## CsBeI₃ (space group C2/m)
r²SCAN+rVV10 results
∂E_g/∂p: -226 meV/GPa
computed V(dE_g/dV): 2.67 eV
computed logarithmic volume derivative of the minimum direct bandgap: 3.03 eV
K: 11.8 GPa

## Li3Sc(BO3)2 (space group P21/c)
DFT-r2SCAN results
∂E_g/∂p: 33.7 meV/GPa
computed V(dE_g/dV): -3.30 eV
computed logarithmic volume derivative of the minimum direct bandgap: -2.91 eV
K: 98.1 GPa

## Hg(AsF₆)F (space group P2₁/c)
r²SCAN+rVV10 results
∂E_g/∂p: -10.0 meV/GPa
computed V(dE_g/dV): 0.12 eV
computed logarithmic volume derivative of the minimum direct bandgap: -0.27 eV
K: 12.4 GPa

## Rb2NaGdF6 (space group Fm-3m)
DFT-r2SCAN results
∂E_g/∂p: 2.0 meV/GPa
computed V(dE_g/dV): -0.08 eV
computed logarithmic volume derivative of the minimum direct bandgap: -2.34 eV
normalized volume derivative of the magnetic moment, (V/M)(dM/dV): 0.01
K: 39.9 GPa

## Ba₂CaCu₃F₁₄ (space group C2/c)
DFT-r2SCAN results
∂E_g/∂p: -16.6 meV/GPa
computed V(dE_g/dV): 1.16 eV
computed logarithmic volume derivative of the minimum direct bandgap: 1.19 eV
normalized volume derivative of the magnetic moment, (V/M)(dM/dV): 0.01
K: 69.9 GPa

## BaPdF₆ (space group R-3m)
DFT-r2SCAN results
∂E_g/∂p: -0.1 meV/GPa
computed V(dE_g/dV): 0.01 eV
computed logarithmic volume derivative of the minimum direct bandgap: -0.38 eV
K: 56.7 GPa

## TaMo2O6 (space group P42nm)
r²SCAN+U results
∂E_g/∂p: -5.1 meV/GPa
computed V(dE_g/dV): 1.20 eV
computed logarithmic volume derivative of the minimum direct bandgap: 1.47 eV
normalized volume derivative of the magnetic moment, (V/M)(dM/dV): 0.27
K: 237 GPa

## zircon-type ScAsO₄
DFT-r2SCAN results
∂E_g/∂p: 34.1 meV/GPa
computed V(dE_g/dV): -5.38 eV
computed logarithmic volume derivative of the minimum direct bandgap: -5.38 eV
K: 158 GPa

## ZrSn(PO4)2 (space group C2/m)
DFT-r2SCAN results
∂E_g/∂p: -90.0 meV/GPa
computed V(dE_g/dV): 4.74 eV
K: 52.6 GPa

## C₁₂H₁₆CdK₂N₁₂O₁₆ (space group C2/m)
r²SCAN+rVV10 results
∂E_g/∂p: -20.2 meV/GPa
computed V(dE_g/dV): 0.51 eV
computed logarithmic volume derivative of the minimum direct bandgap: 0.25 eV
K: 25.3 GPa

## Ga3SiCN3 (space group Pm)
DFT-r2SCAN results
∂E_g/∂p: 36.3 meV/GPa
computed V(dE_g/dV): -7.43 eV
computed logarithmic volume derivative of the minimum direct bandgap: -7.43 eV
K: 205 GPa

## C₂₈H₈F₁₀S₄ (space group P-1)
r²SCAN+rVV10 results
∂E_g/∂p: -73.9 meV/GPa
computed V(dE_g/dV): 1.09 eV
computed logarithmic volume derivative of the minimum direct bandgap: 0.72 eV
K: 14.7 GPa